[r²SCAN] NaFeS2 (space group Pna21), (0 0 1) face (remark: may be polar): E_surf = 0.7 J/m^2
[r²SCAN] HfZrCu (space group C2/m), (2 0 1) face: E_surf = 2.0 J/m^2
[PBEsol] TiRhP (space group P-62m), (10-10) face, 16.2 Å film: E_surf = 2.6 J/m^2
[r²SCAN] ordered Ta0.5Nb0.5Zn2Ga (space group P4/mmm), (1 1 3) face: E_surf = 1.8 J/m^2
[r²SCAN] Zr6Pb2O (space group P4/mnc), (1 0 0) face, Zr termination above a half-occupied layer of Zr and Zr2Pb2O: E_surf = 1.4 J/m^2
[r2SCAN+rVV10] LiIn3As2S2 (space group P-4m2), (001) surface: E_surf = 0.5 J/m^2
[r²SCAN] Mn2Ru3Ga4 (space group P-3m1), (11-20) face: E_surf = 1.5 J/m^2
[r²SCAN] Cs2Te2S (space group Pnma), (2 0 1) face: E_surf = 0.1 J/m^2
[r²SCAN] NdPt2AlSi (space group P4/nmm), (1 0 3) face: E_surf = 1.4 J/m^2
[HSE06] PtAu (space group P63/mmc), (10-10) surface, 12.1 Å film (remark: doubtful: it includes the strain energy of another functional's geometry): E_surf = 1.1 J/m^2
[r²SCAN] SrMo4O8 (space group P-1), (0 2 -1) face: E_surf = 1.3 J/m^2
[r2SCAN+rVV10] Ga2SiSe (space group I-42d), (102) surface: E_surf = 0.9 J/m^2